1. rhombohedral BiSbTe2S (R3m): r²SCAN + SOC (remark: The undoped crystal's own electrons and holes change the coefficient by 10 μV/K or more up to 10¹⁸ per cm³ at 300 K, up to 10¹⁹ at 600 K and up to 10²⁰ at 900 K, and the second set's often at heavier doping and lower temperature too. Those values hang on the gap, and on giving electrons and holes the same relaxation time. r2SCAN usually makes a gap too narrow. HSE06 gives these bands a gap of 0.05 eV) 600 K conductivity-to-relaxation-time ratio (undoped) 0.74 ×10¹⁸ per Ω m s, 900 K conductivity-to-relaxation-time ratio (undoped) 2.3 ×10¹⁸ per Ω m s